Within HISS, a Fe substitutional on Mn (FeMn) (4-fold site) in Mn5NiS8 in I-4m2, no. 119 (1 in every 10 substituted) is found to have a total spin moment m_s of the cell of 19 μB and a highest spin magnetic moment among all atomic sites of 4.058 μB.
Within r²SCAN, a Cr substitutional on Nb (CrNb) in KNbO3 in P4mm, no. 99 (x_Cr = 25%) is found to have a total spin moment m_s of the cell of 1 μB and a highest spin magnetic moment among all atomic sites of 1.069 μB.
Within PBEsol, a P substitutional on O (PO) in Fe2O3 in R-3c, no. 167 (1 in every 24 substituted) (remark: doubtful: the cells may be in different spin or electronic states, so their differences needn't come from the stated change) is found to have a total spin moment m_s of the cell of 17 μB.
A neutral Al-on-P antisite (next to 3 Al and 1 Ga) in GaAl3P3As in Pm (32-atom cell) was studied in r²SCAN (remark: doubtful: the moment doesn't fit the electron count, so bands are partly filled on this k-mesh), where its total spin moment m_s of the cell equals 1.499 μB and its highest spin magnetic moment among all atomic sites equals 0.140 μB.
Within vdW-DF, Ni substituting for Cu in BaCu2O2 in I41/amd (1 in 12) is found to have a total spin moment m_s of the cell of 1 μB and a highest spin magnetic moment among all atomic sites of 0.812 μB.
Within r²SCAN, a vanadium substitutional on Mo (next to 4 S and 2 Te) in a sheet of Mo2S3Te (1 in every 12 substituted) is found to have a total spin moment m_s of the cell of 1 μB and a highest spin magnetic moment among all atomic sites of 0.359 μB.
Within r2SCAN+D3(BJ), a Sn substitutional on Ga (SnGa) in In3GaTeSe3 in R3m, no. 160 (1 in every 4 substituted) (remark: doubtful: the moment doesn't fit the electron count, so bands are partly filled on this k-mesh) is found to have a total spin moment m_s of the cell of 0.703 μB and a highest spin magnetic moment among all atomic sites of 0.129 μB.
Within r2SCAN+rVV10, a Fe substitutional on W (FeW) in WO3 in P-421m, no. 113 (1 in every 8 substituted) (remark: doubtful: the cell isn't fully relaxed) is found to have a total spin moment m_s of the cell of 4 μB and a highest spin magnetic moment among all atomic sites of 1.857 μB.
F substituting for O (site 2 of 5) in SiO2 in Cmc21 (1 in 16) was studied in TM, where its total spin moment m_s of the cell equals 1 μB and its highest spin magnetic moment among all atomic sites equals 0.154 μB.
Within HSE06+D3(BJ), Al substituting for Mo (next to 6 Se) in Mo3VSe6Te2 in Cm (1 in 6) is found to have a total spin moment m_s of the cell of 4.807 μB and a highest spin magnetic moment among all atomic sites of 1.541 μB.
Within PBEsol, a Bi substitutional on Ge (BiGe) in wurtz-stannite Li2CdGeO4 (1 in every 4 substituted) is found to have a total spin moment m_s of the cell of 0.925 μB and a highest spin magnetic moment among all atomic sites of 0.166 μB.
Within r²SCAN, a P substitutional on O (PO) (site 3 of 3) in K2LiBO3 in P1, no. 1 (1 in every 18 substituted) is found to have a total spin moment m_s of the cell of 1 μB and a highest spin magnetic moment among all atomic sites of 0.286 μB.
N substituting for O in BNbO4 in F-43m (1 in 16) was studied in PBEsol, where its total spin moment m_s of the cell equals 1 μB and its highest spin magnetic moment among all atomic sites equals 0.429 μB.
A Hg substitutional on Al (HgAl) (next to 6 Al and 6 Co) in Co3CuAl3 in R3m, no. 160 (x_Hg = 16.7%) was studied in PBEsol (remark: doubtful: the result may have an error that comes from the set-up or the analysis), where its total spin moment m_s of the cell equals 7.295 μB.
Within rev-vdW-DF2, an Au substitutional on Hg (AuHg) in montroydite (HgO) (1 in every 16 substituted) is found to have a total spin moment m_s of the cell of 0.997 μB and a highest spin magnetic moment among all atomic sites of 0.380 μB.
Within LDA, Nb substituting for Si in SiTe2 in C2/c (1 in 12) (remark: doubtful: the moment doesn't fit the electron count, so bands are partly filled on this k-mesh) is found to have a total spin moment m_s of the cell of 0.750 μB and a highest spin magnetic moment among all atomic sites of 0.510 μB.
Tl substituting for Si in InSiTe3 in P-31m (25% Tl) was studied in rVV10 (remark: doubtful), where its total spin moment m_s of the cell equals 0.373 μB and its highest spin magnetic moment among all atomic sites equals 0.031 μB.
Within LDA, a neutral Na vacancy defect (VNa) in tetragonal NaAlH4 (supercell of 60 atoms) is found to have a total spin moment m_s of the cell of 0.936 μB and a highest spin magnetic moment among all atomic sites of 0.020 μB.
Neutral Na on the Zn site (NaZn) (site 2 of 3) in KNaZn3O4 in Cm, no. 8 (supercell of 27 atoms) was studied in LDA (remark: doubtful: the moment doesn't fit the electron count, so bands are partly filled on this k-mesh), where its total spin moment m_s of the cell equals 0.861 μB and its highest spin magnetic moment among all atomic sites equals 0.140 μB.
Within PBEsol, Sn substituting for Co (6-fold site) in Ti4Co7Ge6 in Im-3m (1 in 14) (remark: doubtful) is found to have a total spin moment m_s of the cell of 1.252 μB.
Within r²SCAN, a Ge substitutional on Bi (GeBi) in Bi6MoO12 in R-3, no. 148 (1 in every 18 substituted) is found to have a total spin moment m_s of the cell of 1 μB and a highest spin magnetic moment among all atomic sites of 0.495 μB.
A P substitutional on N (PN) in Sr3MnN3 in P63/m, no. 176 (1 in every 12 substituted) was studied in HSE06, where its total spin moment m_s of the cell equals 6 μB and its highest spin magnetic moment among all atomic sites equals 1.998 μB.
Within PBEsol, a P substitutional on Se (PSe) (site 2 of 6) in a sheet of ScBi2SbSe6 (1 in every 24 substituted) (remark: doubtful) is found to have a total spin moment m_s of the cell of 0.292 μB and a highest spin magnetic moment among all atomic sites of 0.035 μB.
A Ga substitutional on Zn (GaZn) in CdZnI4 in P-4m2, no. 115 (1 in every 4 substituted) was studied in r2SCAN+rVV10 (remark: doubtful: the moment doesn't fit the electron count, so bands are partly filled on this k-mesh), where its total spin moment m_s of the cell equals 0.777 μB and its highest spin magnetic moment among all atomic sites equals 0.229 μB.